DFT results

Compound  Space group  Functional  Volume of the unit cell [Å³]  Number of formula units Z  Volume per atom [Å³]
Ag3SI  Pm-3m, #221  GGA-PBE  124.3  1  24.86